First-principles data

r2SCAN+D4 run on Li3Ag15IBr17 (space group P31m) finished: magnetic moment = 0.00 μB/formula unit
DFT (PBE) run on silica (space group F-43m) finished: magnetic moment = 0.00 μB/formula unit